First-principles data

1. C2H4N8O2Zn (C2/c): r2SCAN+rVV10 electron density of states mass 6.7 m_e, effective density of conduction states at 300 K 4.3e+20 per cm³, distance to the next conduction band 0.06 eV, hole mass 20 m_e, hole density of states mass 19 m_e, effective density of valence states at 300 K 2.1e+21 per cm³
2. ordered Mg0.25Cd0.5Zn0.25O (Imma): r²SCAN bulk modulus 161 GPa
3. Cs2NaTlI4 (P2/m): r2SCAN+rVV10 hole mass (at 2° from a) 1.0 m_e, hole mass (along b) 2.4 m_e, hole mass (at 2° from the normal to the ab plane) 3.1 m_e
4. Ga4B6O15 (R3): r²SCAN electrons per atom (filled shells, Ga 4s) 0.5, band centre from the valence band top (filled shells, Ga 4s) -6.43 eV, electrons per atom (filled shells, Ga 4p) 0.8, band centre from the valence band top (filled shells, Ga 4p) -4.46 eV, electrons per atom (filled shells, B 2p) 1.0, band centre from the valence band top (filled shells, B 2p) -4.68 eV
5. double hexagonal close-packed Ce (P6_3/mmc): r²SCAN colour CIELAB (L*) 88, colour CIELAB (a*) -1, colour CIELAB (b*) 1, colour CIELAB (C*) 1
6. PtCu4Zn3 (Pmma): r²SCAN electrons per atom (filled shells, Pt 5d) 9.3, band centre from the Fermi level (filled shells, Pt 5d) -3.41 eV, electrons per atom (filled shells, Cu 3d) 9.8, band centre from the Fermi level (filled shells, Cu 3d) -3.15 eV, electrons per atom (filled shells, Zn 3d) 10, band centre from the Fermi level (filled shells, Zn 3d) -7.71 eV
7. ordered W0.5Mo0.5TeSe (P3m1), absolute temperature 600 K: r2SCAN+rVV10 median speed (heat carriers along the best direction) 2.1 km/s, median lifetime (heat carriers along the best direction) 19 ps
8. MgBeSn2As4 (I-4), Ti on Sn's site: r2SCAN+rVV10, against HSE06's band edges defect's acceptor level, above the valence-band top 1.06 eV, defect's deepest level, from the nearer band edge 0.20 eV
9. SrNb2O6 (P2_1/c), H interstitial: r2SCAN with HSE06 band edges (remark: further charges may be stable) unpaired electrons (charge +1) 0.00, unpaired electrons (charge 0) 1
10. K2LiPbBr5 (Cmc2_1): r2SCAN+rVV10 volume 31.1 Å³ per atom
11. Fe3(HPO4)4·4H2O (P21/c): r2SCAN+U elastic constant (C46) 0.9 GPa
12. Ag2MgSnS4 (P-42m), vanadium atom occupying a Sn lattice site: r2SCAN with HSE06 band edges zero phonon line (electron capture at charge +1) 0.95 eV, relaxation energy (electron capture at charge +1) 0.27 eV, mean phonon energy (electron capture at charge +1) 42 meV, lower bound on the Huang Rhys factor (electron capture at charge +1) 6.4, classical barrier to nonradiative capture (electron capture at charge +1) 0.43 eV, emission peak if radiative (electron capture at charge +1) 0.68 eV